Simulation summary

monoclinic B3 Cd4 O10 Y1 (space group Cm); r²SCAN; electron DOS mass m_de: 0.40 m₀; effective density of states for electrons at room temperature: 6.4e+18 cm^-3; CB1–CB2 separation: 2.21 eV; hole effective mass: 3.0 m₀; hole density-of-states effective mass: 3.8 m₀; effective valence band density of states (300 K): 1.8e+20 cm^-3
orthorhombic Ba1 Co1 Er2 O5 (space group Immm); r²SCAN+U; electron DOS mass m_de: 0.75 m₀; effective density of states for electrons at room temperature: 1.6e+19 cm^-3; CB1–CB2 separation within the CBM spin channel: 0.56 eV; hole effective mass: 4.4 m₀; hole density-of-states effective mass: 8.5 m₀; effective valence band density of states (300 K): 6.2e+20 cm^-3
rhombohedral B3 H1 O11 Zn6 (space group R3c); r²SCAN; electron DOS mass m_de: 0.45 m₀; effective density of states for electrons at room temperature: 7.5e+18 cm^-3; CB1–CB2 separation: 2.00 eV; hole effective mass: 3.2 m₀; hole density-of-states effective mass: 8.6 m₀; effective valence band density of states (300 K): 6.3e+20 cm^-3
trigonal S14 Si2 Y6 Zn1 (space group P3); r²SCAN; electron DOS mass m_de: 1.3 m₀; effective density of states for electrons at room temperature: 3.6e+19 cm^-3; CB1–CB2 separation: 0.42 eV; hole effective mass: 4.3 m₀; hole density-of-states effective mass: 7.9 m₀; effective valence band density of states (300 K): 5.5e+20 cm^-3
monoclinic Br4 Cs1 Hg1 Tl1 (space group P2_1/m); r²SCAN+rVV10; electron DOS mass m_de: 1.2 m₀; effective density of states for electrons at room temperature: 3.5e+19 cm^-3; CB1–CB2 separation: 0.46 eV; hole effective mass: 2.2 m₀; hole density-of-states effective mass: 3.6 m₀; effective valence band density of states (300 K): 1.7e+20 cm^-3
hexagonal H7 Mg3 Re1 (space group P6_3/mmc); r²SCAN; electron DOS mass m_de: 3.2 m₀; effective density of states for electrons at room temperature: 1.4e+20 cm^-3; CB1–CB2 separation: 0.17 eV; hole effective mass: 3.4 m₀; hole density-of-states effective mass: 7.9 m₀; effective valence band density of states (300 K): 5.6e+20 cm^-3
orthorhombic Ba3 Bi2 Pt1 Sr1 (space group Immm); r²SCAN+rVV10; electron DOS mass m_de: 1.1 m₀; effective density of states for electrons at room temperature: 2.8e+19 cm^-3; CB1–CB2 separation: 0.09 eV; hole effective mass: 1.0 m₀; hole density-of-states effective mass: 3.3 m₀; effective valence band density of states (300 K): 1.5e+20 cm^-3
monoclinic Ca2 Fe2 N3 (space group C2/m); r²SCAN; electron DOS mass m_de: 3.9 m₀; effective density of states for electrons at room temperature: 1.9e+20 cm^-3; CB1–CB2 separation within the CBM spin channel: 0.05 eV; hole effective mass: 1.5 m₀; hole density-of-states effective mass: 1.6 m₀; effective valence band density of states (300 K): 5.3e+19 cm^-3
orthorhombic K4 Se4 Sn1 (space group Pnma); r²SCAN+rVV10; electron DOS mass m_de: 0.39 m₀; effective density of states for electrons at room temperature: 6e+18 cm^-3; CB1–CB2 separation: 0.35 eV; hole effective mass: 3.2 m₀; hole density-of-states effective mass: 3.8 m₀; effective valence band density of states (300 K): 1.9e+20 cm^-3
orthorhombic Pm1 S3 Tb1 (space group Pnma); r²SCAN; electron DOS mass m_de: 0.39 m₀; effective density of states for electrons at room temperature: 6.1e+18 cm^-3; CB1–CB2 separation: 0.62 eV; hole effective mass: 0.92 m₀; hole density-of-states effective mass: 2.1 m₀; effective valence band density of states (300 K): 7.9e+19 cm^-3
monoclinic Ba3 Na1 O9 Pu2 (space group Cm); r²SCAN; electron DOS mass m_de: 16 m₀; effective density of states for electrons at room temperature: 1.6e+21 cm^-3; CB1–CB2 separation within the CBM spin channel: 0.02 eV; hole effective mass: 25 m₀; hole density-of-states effective mass: 11 m₀; effective valence band density of states (300 K): 8.8e+20 cm^-3
monoclinic N2 O1 Sr1 Ta1 (space group C2/m); r²SCAN; electron DOS mass m_de: 1.5 m₀; effective density of states for electrons at room temperature: 4.6e+19 cm^-3; CB1–CB2 separation: 0.60 eV; hole effective mass: 2.6 m₀; hole density-of-states effective mass: 11 m₀; effective valence band density of states (300 K): 9.2e+20 cm^-3
tetragonal Br6 Cs2 Cu1 Fe1 (space group I4/mmm); r²SCAN+U+rVV10; electron DOS mass m_de: 1.8 m₀; effective density of states for electrons at room temperature: 6.2e+19 cm^-3; CB1–CB2 separation within the CBM spin channel: 0.45 eV; hole effective mass: 0.65 m₀; hole density-of-states effective mass: 1.8 m₀; effective valence band density of states (300 K): 6.2e+19 cm^-3
rhombohedral O12 Pu3 Rb2 Zn1 (space group R-3m); r²SCAN; electron DOS mass m_de: 12 m₀; effective density of states for electrons at room temperature: 9.9e+20 cm^-3; CB1–CB2 separation within the CBM spin channel: 0.00 eV; hole effective mass: 15 m₀; hole density-of-states effective mass: 8.2 m₀; effective valence band density of states (300 K): 5.9e+20 cm^-3
trigonal F9 Na2 Pu1 Rb3 (space group P-3m1); r²SCAN; electron DOS mass m_de: 20 m₀; effective density of states for electrons at room temperature: 2.2e+21 cm^-3; CB1–CB2 separation within the CBM spin channel: 0.59 eV; E_CBM(opposite spin) − E_CBM: 0.96 eV; hole density-of-states effective mass: 24 m₀; effective valence band density of states (300 K): 3e+21 cm^-3
triclinic C14H10S5 (space group P-1); r²SCAN+rVV10; electron DOS mass m_de: 3.4 m₀; effective density of states for electrons at room temperature: 1.6e+20 cm^-3; CB1–CB2 separation: 0.00 eV; hole effective mass: 2.2 m₀; hole density-of-states effective mass: 2.5 m₀; effective valence band density of states (300 K): 9.7e+19 cm^-3
orthorhombic Al1 Mg14 Ni1 O16 (space group Pmmm); r²SCAN+U; electron DOS mass m_de: 0.38 m₀; effective density of states for electrons at room temperature: 5.9e+18 cm^-3; CB1–CB2 separation within the CBM spin channel: 1.60 eV; hole effective mass: 47 m₀; hole density-of-states effective mass: 13 m₀; effective valence band density of states (300 K): 1.2e+21 cm^-3
SrCuAs (space group I41md); r²SCAN; electron DOS mass m_de: 3.3 m₀; effective density of states for electrons at room temperature: 1.5e+20 cm^-3; CB1–CB2 separation: 0.00 eV; hole effective mass: 0.47 m₀; hole density-of-states effective mass: 2.1 m₀; effective valence band density of states (300 K): 7.8e+19 cm^-3
CsAgCdTe2 (space group I-4m2); r²SCAN+rVV10; electron DOS mass m_de: 0.20 m₀; effective density of states for electrons at room temperature: 2.2e+18 cm^-3; CB1–CB2 separation: 1.02 eV; hole effective mass: 0.91 m₀; hole density-of-states effective mass: 2.9 m₀; effective valence band density of states (300 K): 1.3e+20 cm^-3
monoclinic scandium tungstate (space group P2/c); r²SCAN; electron DOS mass m_de: 9.6 m₀; effective density of states for electrons at room temperature: 7.5e+20 cm^-3; CB1–CB2 separation: 0.00 eV; hole effective mass: 6.3 m₀; hole density-of-states effective mass: 8.5 m₀; effective valence band density of states (300 K): 6.2e+20 cm^-3
triclinic C18H20N8NiO2 (space group P-1); r²SCAN+rVV10; electron DOS mass m_de: 4.8 m₀; effective density of states for electrons at room temperature: 2.6e+20 cm^-3; CB1–CB2 separation: 1.08 eV; hole effective mass: 12 m₀; hole density-of-states effective mass: 11 m₀; effective valence band density of states (300 K): 8.6e+20 cm^-3
AgIn5Se8 (space group C2); r²SCAN+rVV10; electron DOS mass m_de: 0.13 m₀; effective density of states for electrons at room temperature: 1.2e+18 cm^-3; CB1–CB2 separation: 1.09 eV; hole effective mass: 0.78 m₀; hole density-of-states effective mass: 0.89 m₀; effective valence band density of states (300 K): 2.1e+19 cm^-3
trigonal Ba3 O2 S1 (space group P-3m1); r²SCAN; electron DOS mass m_de: 1.2 m₀; effective density of states for electrons at room temperature: 3.2e+19 cm^-3; CB1–CB2 separation: 1.58 eV; hole effective mass: 2.0 m₀; hole density-of-states effective mass: 3.6 m₀; effective valence band density of states (300 K): 1.7e+20 cm^-3
triclinic C4H6CoN14 (space group P-1); r²SCAN+rVV10; electron DOS mass m_de: 9.4 m₀; effective density of states for electrons at room temperature: 7.2e+20 cm^-3; CB1–CB2 separation within the CBM spin channel: 0.16 eV; hole effective mass: 24 m₀; hole density-of-states effective mass: 13 m₀; effective valence band density of states (300 K): 1.1e+21 cm^-3